We ran r2SCAN shifted to the HSE06 gap on Na2CdGeF8 (space group Cmmm) and found that its direct-transition absorption onset at α = 1 × 10⁴ cm⁻¹ is 7.12 eV, its calculated onset–gap separation (E_onset − E_gap) is 0.80 eV, its direct-transition absorption onset at α = 10 × 10⁴ cm⁻¹ is 7.86 eV, its α_direct at λ = 589 nm is 0.00 per μm and its maximum theoretical PV efficiency for a 0.5-micrometer-thick absorber (direct absorption only) is 0.0 %.

When triclinic Mg4Zn3CdS8 (space group P1, #1) is calculated with DFT-PBEsol, the effective mass of electrons is 0.21 m0.

We ran r2SCAN+rVV10 on tetragonal CsGaSb4Si2Se12 (space group P-42c, #112) and found that its calculated density is 4.79 g/cc, its energy relative to the most stable decomposition products is 14 meV/atom and its cohesive energy (E_coh) is 3.36 eV per atom.

We ran DFT (r2SCAN) on the 119Sn Mössbauer resonance in orthorhombic In4SnBi (space group Pmma, #51) and found that its chemical isomer shift of tin relative to SnO2 or CaSnO3 is 2.51 mm/s, its QS(Sn) is 1.22 mm/s, its EFG tensor eigenvalue Vzz for Sn is -14.4 ×10²¹ V/m² and its Sn-site field-gradient asymmetry parameter is 0.34.

We ran a dielectric-dependent hybrid+SOC on the Pb0.5Ba0.5ZrO3/Pb0.5Ba0.5SnO3 heterojunction on a (001) BaSnO3 substrate (remark: this method failed a lab check: barrier for electrons) and found that its conduction band lineup (Pb0.5Ba0.5SnO3 measured from Pb0.5Ba0.5ZrO3) is -2.03 eV.

We ran DFT (r2SCAN) on tetragonal ZnAlBO4 (space group I-4, #82) ((001) in-plane biaxial strain of +0.8%) and found that its frequency of the lowest Γ-point optical mode (negative values denote imaginary frequencies) is 181.5 cm^-1, its average high-frequency dielectric constant is 2.977, its mean long-wavelength refractive index is 1.725 and its signed birefringence (nε − nω) is -0.010.

We ran DFT (r2SCAN) on tetragonal Sr5Au2Ga (space group I4/mcm, #140) and found that its net μ_spin (SOC) is 0.26 μB per formula unit.

We ran WC on hexagonal NaCuSe (space group P6_3/mmc, #194) and found that its Hill-averaged shear modulus GH is 24.41 GPa, its isotropic Young's modulus in the Voigt–Reuss–Hill (VRH) scheme is 61.83 GPa, its elastic constant C11 is 126.5 GPa, its elastic constant C12 is 56.97 GPa and its elastic constant C13 is 18.94 GPa.

When BiPdSe (space group P213) is calculated with PBEsol+SOC, the median phonon energy weighted by contribution to the resistivity at 77 K is 8.7 meV.

When tetragonal KBiF6 (potassium hexafluorobismuthate) (space group P4_2/mcm, #132) is calculated with r2SCAN shifted to the HSE06 gap, the refractive index extrapolated to infinite wavelength is 1.47, the clamped-ion dielectric permittivity ε(∞) is 2.16, the refractive index at 589 nm is 1.49, the birefringence in the long-wavelength limit is 0.006, the optical birefringence at 589 nm is 0.006 and the Abbe number (νd) is 46.

We ran r2SCAN shifted to the HSE06 gap on orthorhombic K2MgCl3F (space group Immm, #71) and found that its direct-transition absorption onset at α = 1 × 10⁴ cm⁻¹ is 6.97 eV, its calculated onset–gap separation (E_onset − E_gap) is 0.32 eV, its direct-transition absorption onset at α = 10 × 10⁴ cm⁻¹ is 7.63 eV, its α_direct at λ = 589 nm is 0.00 per μm and its maximum theoretical PV efficiency for a 0.5-micrometer-thick absorber (direct absorption only) is 0.0 %.

When a vacant Al site (Va_Al) in orthorhombic BaAl4S7 (space group Pmn2_1, #31) (4b position, fractional coordinates 0.25, 0.18, 0.42) is calculated with r2SCAN with HSE06 band edges, the charge-state transition level (−/3−) referenced to the VBM is 2.12 eV and the charge-state transition level (−/3−) under the CBM is 2.04 eV.

We ran DFT (r2SCAN) on tetragonal WNiPt2 (space group I4/mmm, #139) and found that its second-order elastic constant C11 is 394 GPa, its second-order elastic constant C12 is 261 GPa, its second-order elastic constant C13 is 241 GPa, its second-order elastic constant C33 is 432 GPa, its second-order elastic constant C44 is 161 GPa and its second-order elastic constant C66 is 188 GPa.

When hexagonal Co3Ge2 (space group P-6m2, #187) is calculated with DFT (r2SCAN), the cell volume per atom is 12.8 Å³ per atom.

When tetragonal Co3PtNi2 (space group I4_1/amd, #141) ((001) in-plane biaxial strain of +1.2%) is calculated with DFT-PBEsol, the electronic density of states near the Fermi level (within about 0.4 eV) is 1.179 states/eV per atom, the degree of spin polarisation around EF is -62.10 %, the largest atomic spin magnetic moment is 1.734 μB, the ΔE vs. the undeformed cell is 2.612 meV/atom and the average of the two in-plane principal stresses (tension taken as positive) is 3.154 GPa.

We ran HSE06+SOC on orthorhombic CuPtAsS2 (space group Cmc2_1, #36) and found that its Sc (undoped, 300 K) is -391 μV K⁻¹, its Sc (undoped, 600 K) is -182 μV K⁻¹ and its Sc (undoped, 900 K) is -95 μV K⁻¹.